Within r2SCAN+U, Mn2NaAsO6 in R3 is found to have a formation energy of -1.85 eV per atom. InHfRh2 in I4/mmm was studied in DFT-r2SCAN, where its formation energy equals -0.87 eV per atom. Within SOGGA11, PdLi2O3 in C2/m (remark: doubtful: it includes the strain energy of another functional's geometry) is found to have a formation energy of -1.06 eV per atom. Within DFT-r2SCAN, MgRb2H4 in Pnma is found to have a formation energy of -0.30 eV per atom. WZrO5 in Pbcm was studied in r2SCAN+rVV10, where its formation energy equals -2.88 eV per atom. Al8PAs4Sb3 in R3m was studied in DFT-PBEsol, where its formation energy equals -0.28 eV per atom. SmNi2Sb2 in P4/nmm was studied in DFT-r2SCAN, where its formation energy equals -0.66 eV per atom. ThTlNaCl6 in P-31c was studied in r2SCAN+rVV10, where its formation energy equals -2.15 eV per atom. Within DFT-PBEsol, GaAgAu2Ba in I-4m2 is found to have a formation energy of -0.44 eV per atom. Bi4SnSb4Se in I4 was studied in r2SCAN+rVV10, where its formation energy equals -0.07 eV per atom. K3CaMg2F9 in P-3m1 was studied in DFT-r2SCAN, where its formation energy equals -3.61 eV per atom. Within DFT-HSE06, BaPtO3 in P63/mmc is found to have a formation energy of -1.54 eV per atom. Pt3Ge in C2/m was studied in DFT-r2SCAN, where its formation energy equals -0.32 eV per atom. Mg4P6N12Te in P63mc was studied in DFT-r2SCAN, where its formation energy equals -0.78 eV per atom. Within DFT-r2SCAN, Pd6CuSe2 in Fmmm is found to have a formation energy of -0.12 eV per atom. Hf5Sb4 in P63/mcm was studied in r2SCAN+SOC, where its formation energy equals -0.50 eV per atom. Within DFT-r2SCAN, AlLaBa3GeO8 in P21/m is found to have a formation energy of -3.05 eV per atom. Bi2BaS4 in Cmcm was studied in DFT-r2SCAN, where its formation energy equals -1.05 eV per atom. Hg4CdSe5 in P3m1 was studied in r2SCAN+rVV10, where its formation energy equals -0.32 eV per atom. Within r2SCAN+rVV10, HgCaCsCl5 in C2/c is found to have a formation energy of -1.94 eV per atom. Cu2Ca2SiGe in P-6m2 was studied in DFT-HSE06 (remark: doubtful: it relaxed to a cell whose proportions differ from the given one's by over 8%), where its formation energy equals -0.38 eV per atom. LaSrBa10 in I4/mmm was studied in DFT-PBEsol, where its formation energy equals 0.05 eV per atom. Cu3Ni2Zr in P6/mmm was studied in DFT-HSE06 (remark: doubtful: it includes the strain energy of another functional's geometry), where its formation energy equals -0.12 eV per atom. YbPmS3 in Cmcm was studied in DFT-r2SCAN, where its formation energy equals -2.23 eV per atom.